## ruthenium monosilicide (110) on top of ScAlN2(010) [wurtzite (10-10)]
r2SCAN+rVV10 with HSE06 band edges results
valence band offset of the film with respect to the substrate: 2.36 eV
conduction band offset of the film with respect to the substrate: -1.15 eV

## P63/mmc MoTe2(0001) on P63/mmc Na3P(0001)
r2SCAN+rVV10 with HSE06 band edges results
valence band offset of the film with respect to the substrate: -0.46 eV
conduction band offset of the film with respect to the substrate: -0.40 eV

## InGaP2(100) [zincblende (110)] on top of cadmium tin phosphide (110)
r2SCAN+rVV10 with dielectric-dependent hybrid r2SCAN band edges results
remark: not checked against measurements
valence band offset of the film with respect to the substrate: -0.07 eV
conduction band offset of the film with respect to the substrate: 0.54 eV

## silicon(111) on top of scandium disilicate (010), coincidence cell 3
r2SCAN+rVV10 with HSE06 band edges results
valence band offset of the film with respect to the substrate: 4.32 eV
conduction band offset of the film with respect to the substrate: -0.948 eV